DFT results

At the r2SCAN meta-GGA level, FeNi2SbO6 (space group R3) shows a net magnetic moment of 0.00 μB per formula unit. At the HSE06+D3 level, HfSnO4 (space group P2/c) shows a magnetic moment of 0.00 μB per formula unit. At the r2SCAN+U level, BeMnSiO4 (space group P21) shows a magnetic moment of 0.00 μB per formula unit. At the r2SCAN+rVV10 level, CrNa2Te2 (space group C2/m) shows a magnetic moment of 0.00 μB/formula unit. At the DFT-LDA level, Ru2SrBaO6 (space group Fm-3m) (remark: another spin order may be lower) shows a net moment per formula unit of 2.05 μB. At the r2SCAN meta-GGA level, Dy3Ag4Sn4 (space group Immm) (remark: 4f moments left out) shows a total spin moment of 0.00 μB per formula unit. According to r2SCAN meta-GGA, Pt9NiZr2 (space group P4/mmm) has a total spin moment per formula unit of 0.00 μB. According to DFT-LDA, MgFeMnV (space group P42/mmc) (remark: doubtful; another spin order may be lower) has a magnetic moment of 2.71 μB/formula unit. At the r2SCAN+rVV10 level, ScRbF4 (space group Cmcm) shows a magnetic moment of 0.00 μB/formula unit. According to GGA-PBEsol, Ru2Y2O7 pyrochlore (remark: other calculations of this phase find no net moment) has a net moment of 0.69 μB/formula unit. According to r2SCANh, CaCuAlN2 (space group P2/m) has a total spin moment of 0.00 μB/formula unit. At the r2SCAN meta-GGA level, TaH3As2O9 (space group C2) shows a total magnetization of 0.00 μB per formula unit.